DFT results

When cubic HfTaMnFe (#216) is calculated with r²SCAN, the mean atomic volume is 14.6 Å^3/atom. When trigonal Ta2N (#164) is calculated with r²SCAN, the mean atomic volume is 13.3 Å^3/atom. We ran PBE0 on tetragonal Ba16Hf7TiO32 (#123) and found that its mean atomic volume is 16.5 Å^3/atom. When orthorhombic Cs2CeO3 (#36) is calculated with r²SCAN, the mean atomic volume is 24.1 Å^3/atom. We ran r²SCAN on Sn2Cu (C2/c) and found that its mean atomic volume is 22.0 Å^3/atom. When trigonal InAlTe2ICl (#156) is calculated with r2SCAN+rVV10, the mean atomic volume is 35.3 Å^3/atom. We ran GGA-PBEsol on RuAg (P4/mmm) and found that its mean atomic volume is 15.0 Å^3/atom. When Au7Cu2 (C2/m) is calculated with EAM (force field), the mean atomic volume is 15.9 Å^3/atom. We ran r²SCAN on ZnHfN2 (P3m1) (+4.5% uniaxial strain along [0001]) and found that its mean atomic volume is 12.4 Å^3/atom. We ran r²SCAN on cubic Sn3Si (#229) and found that its mean atomic volume is 25.5 Å^3/atom. When monoclinic Li2Mn(AsO4)(CO3) (#11) is calculated with r2SCAN+U, the mean atomic volume is 11.7 Å^3/atom. When orthorhombic Fe3Co5 (#65) is calculated with r²SCAN, the mean atomic volume is 11.3 Å^3/atom.